First-principles data

With PBEsol, we obtain for LiLuRh2 (Fm-3m) (wavelength: 633, thickness: 10) a C* of 2, a solar-weighted absorptance of a planar surface of 36 %, a light transmittance τv of a layer of thickness 10 nm under daylight illumination of 26 %, a spectral bandwidth of optical hyperbolicity of 0.00 eV, a reflectance difference between polarizations at 633 nm of 0 points and a mean absorption cross section per unit volume of a small sphere in water at wavelengths from 400 to 700 nm of 19.2 μm² per μm³.

Calculations on Nb3Te4 (Pm-3m) (wavelength: 633, thickness: 10) with PBEsol yield a C* of 12, a solar-weighted absorptance of a planar surface of 33 %, a light transmittance τv of a layer of thickness 10 nm under daylight illumination of 37 %, a spectral bandwidth of optical hyperbolicity of 0.00 eV, a reflectance difference between polarizations at 633 nm of 0 points and a red-green coordinate a* minus yellow-blue coordinate b* of -14.

Calculations on Pd2BiSb (P-6m2) (wavelength: 633, thickness: 10) with PBEsol yield a C* of 9, a solar-weighted absorptance of a planar surface of 27 %, a light transmittance τv of a layer of thickness 10 nm under daylight illumination of 29 %, a spectral bandwidth of optical hyperbolicity of 0.00 eV and a reflectance difference between polarizations at 633 nm of 6 points.

With r2SCAN, we obtain for LiTiIn4 (Pmmm) (wavelength: 300, thickness: 10) a C* of 1, a solar-weighted absorptance of a planar surface of 30 %, a light transmittance τv of a layer of thickness 10 nm under daylight illumination of 14 %, a spectral bandwidth of optical hyperbolicity of 0.00 eV and a reflectance difference between polarizations at 300 nm of 11 points.